r²SCAN+rVV10 gives ZnNiTe (R3m) a wavelength (dip in reflectance) of 410 nm and a reflectance (dip in reflectance) of 27 %.

LDA predicts that ZrS₃ (zirconium trisulfide) (P2₁/m) (+2% [100] uniaxial strain, lateral dimensions fixed) has an energy relative to the unstrained cell of 2.751 meV/atom and a uniaxial stress, positive in tension of 2.145 GPa.

r2SCAN gives Sr2IrSn6 (Amm2) a mean Bader charge (Sr) of 1.39 e, a mean Bader charge (Ir) of -1.42 e and a mean Bader charge (Sn) of -0.23 e.

r²SCAN+rVV10 predicts that demicheleite-(Cl) (bismuth sulfochloride) (T/K = 300) has a lattice thermal conductivity of 1.4 W/(m K), an isotopically pure lattice thermal conductivity of 1.4 W/(m K), a lattice thermal conductivity in 100 nm grains of 1.1 W/(m K), a lattice thermal diffusivity of 0.92 mm²/s, an isochoric heat capacity of 1.52 MJ/(m³ K) and a heat capacity weighted anharmonic linewidth percent of frequency of 3.9.

PBE0 predicts that an Al-for-Ga substitution adjacent to a S-for-O substitution in monoclinic gallium(III) oxide has a transition level above valence band (+2/0) of 1.97 eV.

r2SCAN gives SrMg2Au2 (P4/mmm) a states at the Fermi level per eV per atom of its element (Sr 4d) of 0.84 and a states at the Fermi level per eV per atom of its element (Au 5d) of 0.053.

HSE06 predicts that NaTl₃(SeO₃)₂ (P3̄m1) has a calculated band gap of 4.00 eV.

r2SCAN predicts that dhcp palladium has a lowest optical phonon at the zone centre (negative if imaginary) of 48.59 cm⁻¹.